formula	space group	theory	remark	result
ZrMnAs	Pnma	r²SCAN+rVV10	-	maximum magnetic moment on an individual atom 3.12 Bohr magnetons; spontaneous magnetization 0.00 T; magnitude of the spin polarisation of the Fermi-level density of states 0.00 %; energy change from FM to the most stable non-FM ordering -23 meV per magnetic atom
γ-Fe23C6	-	r2SCAN meta-GGA	-	maximum magnetic moment on an individual atom 3.11 Bohr magnetons; spontaneous magnetization 2.27 T; magnitude of the spin polarisation of the Fermi-level density of states 45 %; energy change from FM to the most stable non-FM ordering 40 meV per magnetic atom
CrNbO4	No. 13	r2SCAN meta-GGA	-	maximum magnetic moment on an individual atom 2.38 Bohr magnetons; spontaneous magnetization 0.00 T; energy change from FM to the most stable non-FM ordering -12 meV per magnetic atom
NaSrTiReO6	No. 99	r2SCAN meta-GGA	the magnetic order is undecided	maximum magnetic moment on an individual atom 0.27 Bohr magnetons; spontaneous magnetization 0.00 T; magnitude of the spin polarisation of the Fermi-level density of states 0.00 %; energy change from FM to the most stable non-FM ordering -4 meV per magnetic atom
Sc2Si	No. 62	r2SCAN meta-GGA	-	maximum magnetic moment on an individual atom 0.49 Bohr magnetons; spontaneous magnetization 0.35 T; magnitude of the spin polarisation of the Fermi-level density of states 13 %; energy change from FM to the most stable non-FM ordering 27 meV per magnetic atom
Cs6Fe9O16	No. 155	r²SCAN+U	the magnetic order is undecided	maximum magnetic moment on an individual atom 3.66 Bohr magnetons; spontaneous magnetization 0.08 T; energy change from FM to the most stable non-FM ordering -312 meV per magnetic atom
Ba6Ni5O15	No. 155	r²SCAN+U	the magnetic order is undecided	maximum magnetic moment on an individual atom 1.69 Bohr magnetons; spontaneous magnetization 0.06 T; energy change from FM to the most stable non-FM ordering 0.0 meV per magnetic atom
V2ZnSi3	No. 5	r2SCAN meta-GGA	-	maximum magnetic moment on an individual atom 0.52 Bohr magnetons; spontaneous magnetization 0.02 T; magnitude of the spin polarisation of the Fermi-level density of states 6 %
WCoBe	No. 74	r2SCAN meta-GGA	-	maximum magnetic moment on an individual atom 1.56 Bohr magnetons; spontaneous magnetization 0.58 T; magnitude of the spin polarisation of the Fermi-level density of states 37 %; energy change from FM to the most stable non-FM ordering 49 meV per magnetic atom
Y8MnFe4Sc2GaO24	Cc	r2SCAN meta-GGA	-	maximum magnetic moment on an individual atom 3.85 Bohr magnetons; spontaneous magnetization 0.00 T; energy change from FM to the most stable non-FM ordering -165 meV per magnetic atom
Cu2O(SeO4)	C2/m	r²SCAN+rVV10	-	maximum magnetic moment on an individual atom 0.64 Bohr magnetons; spontaneous magnetization 0.00 T; energy change from FM to the most stable non-FM ordering -16.9 meV per magnetic atom
SrCo2GeO6	No. 14	r²SCAN+U	-	maximum magnetic moment on an individual atom 2.87 Bohr magnetons; spontaneous magnetization 0.00 T; energy change from FM to the most stable non-FM ordering -213 meV per magnetic atom